Simulation summary

Compound; Symmetry; Case; Method; Remark; Result
CaGa2N2(0001) surface; P-6m2, #187; -; r²SCAN; -; surface energy 1.83 J/m2
zincblende indium(III) phosphide; -; defect pair of substitutional Be on the In site and substitutional O on the P site; HSE06; -; "binding energy (positive if they attract) (Be_In(-1) + O_P(+1) + 2 h⁺ → Be_In–O_P(+2)) 1.36 eV; binding energy (positive if they attract) (Be_In(-1) + O_P(+1) → Be_In–O_P(0)) 0.75 eV"
PRh2Sn; P2_1/c, #14; -; r²SCAN; -; resistivity times mean free path along worst axis 146 ×10⁻¹⁶ Ω m²
Cr3Si-type PtTi3; -; -; r²SCAN; -; "density 8.82 g/cm³; energy above competing phases -115 meV/atom; cohesive energy 5.63 eV/atom; states at Fermi level 0.71 per eV per atom"
Ce2OsPt3Si4; P-4m2, #115; -; r²SCAN; -; states at Fermi level with spin-orbit coupling 0.46 per eV per atom
Ag2BiI6Tl; R3, #146; -; r²SCAN+rVV10; -; "energy above hull 48 meV/atom; cohesive energy 2.41 eV/atom; density 6.14 g/cm³; formation energy with spin-orbit coupling -0.363 eV/atom"
Y2ZrFe9; R-3m; -; r²SCAN; -; formation energy 0.01 eV/atom
CuSbSe3Sn; P2_1/m, #11; valence-band holes; r²SCAN+SOC; The undoped crystal's own electrons and holes change the coefficient by 10 μV/K or more up to 10¹⁹ per cm³ at 600 K and up to 10²⁰ at 900 K, and the second set's often at heavier doping and lower temperature too. Those values, of which some even have their sign reversed, hang on the gap, and on giving electrons and holes the same relaxation time. r2SCAN usually makes a gap too narrow. HSE06 gives these bands a gap of 0.66 eV; "Seebeck coefficient at 900 K (doping 1e+18 per cm³) -7 μV/K; Seebeck coefficient at 900 K (doping 1e+19 per cm³) 91 μV/K; Seebeck coefficient at 900 K (doping 1e+20 per cm³) 235 μV/K; Seebeck coefficient at 900 K (doping 1e+21 per cm³) 92 μV/K"